Computed values

| formula | space group | functional | remark | result |
|---|---|---|---|---|
| HfSn$_{2}$Se$_{6}$ | R$\bar{3}$, rhombohedral | rev-vdW-DF2 | - | unit cell volume (hexagonal axes) 715.8 Å³; number of atoms in the cell 27 |
| Cs2PuI4Cl2 | C2/m | r2SCAN+U | - | conventional cell volume (Z = 2) 778.3 Å³ |
| TaWN2 | Cmc21 | BEEF-vdW | - | unit cell volume (16 atoms) 171.0 Å³; volume per atom 10.69 Å³ |
| ThHf$_{3}$O$_{8}$ | P1, triclinic | r2SCAN | - | unit cell volume (12 atoms) 151.2 Å³ |
| Rb$_{2}$WOCl$_{5}$ | I4mm, tetragonal | r2SCAN+D3(BJ) | - | cell volume 468.7 Å³; number of formula units Z 2 |
| Zn2PtO4 | Cmmm | r2SCAN | - | conventional cell volume (14 atoms) 159.2 Å³; volume per atom 11.37 Å³ |
| MnTe (manganese monotelluride) | Fm$\bar{3}$m, cubic | SevenNet-l3i5 (machine-learned potential) | not the ground state | volume of the unit cell 190.6 Å³; number of atoms in the cell 8 |
| B2 TaMo | - | PBEsol | - | volume of the unit cell (2 atoms) 32.60 Å³ |
| Ta$_{5}$Ni$_{6}$Sn$_{6}$ | Cm, monoclinic | PBEsol | - | volume of the conventional unit cell 613.7 Å³; number of atoms in the cell 34; volume per atom 18.05 Å³ |
| LuCoFeO$_{4}$ | R3m, rhombohedral | PET-OMat-S (machine-learned potential) | - | unit cell volume (hexagonal axes) 260.8 Å³; number of formula units Z 3 |
| Sc2TaC2 | C2/c | r2SCAN | - | volume of the conventional unit cell (Z = 4) 291.2 Å³ |
| CsNiH | Cmcm | r2SCAN | - | conventional cell volume 278.8 Å³; number of atoms in the cell 12 |
| Fe2PtNi6 | C2/m | r2SCAN | - | unit cell volume 205.8 Å³; number of formula units Z 2 |
| Y$_{2}$Ni$_{4}$AlSi$_{3}$ | P$\bar{4}$m2, tetragonal | PBEsol | - | cell volume (Z = 1) 147.5 Å³; volume per atom 14.75 Å³ |
| Zr$_{4}$TiNb$_{3}$Ge$_{4}$ | I$\bar{4}$2m, tetragonal | r2SCAN | - | volume of the unit cell 444.8 Å³; number of atoms in the cell 24 |
| Ba2CaMoO6 | I4/m | SCAN+rVV10 | - | unit-cell volume (Z = 2) 292.3 Å³; volume per atom 14.62 Å³ |
| Al4NAs3 | Pmm2 | HSE06 | - | cell volume 151.9 Å³; number of atoms in the cell 8; volume per atom 18.99 Å³ |
| GaAlBN$_{3}$ | Cmcm, orthorhombic | rev-vdW-DF2 | - | volume of the conventional unit cell (24 atoms) 241.7 Å³; volume per atom 10.07 Å³ |
| BaPt | P6$_{3}$/mmc, hexagonal | HSE06 | - | conventional cell volume (4 atoms) 122.1 Å³ |
| FeCo3 | Immm | r2SCAN | - | unit cell volume 178.9 Å³; number of formula units Z 4 |
| Mg$_{6}$LaHf | P4/mmm, tetragonal | PET-OMat-S (machine-learned potential) | - | unit cell volume (8 atoms) 193.2 Å³ |
| PtZn$_{2}$Ag$_{2}$ | Cm, monoclinic | HSE06 | - | unit cell volume 156.6 Å³; number of atoms in the cell 10 |
| Y2Al3In3N8 | R-3m | PW91 | - | cell volume V (hexagonal axes) 570.3 Å³; number of formula units Z 3; volume per atom 11.88 Å³ |
| Sr$_{2}$ZrTiO$_{6}$ | C2/m, monoclinic | r2SCAN+D3(BJ)-ATM | - | unit cell volume 256.5 Å³; number of formula units Z 2; volume per atom 12.83 Å³ |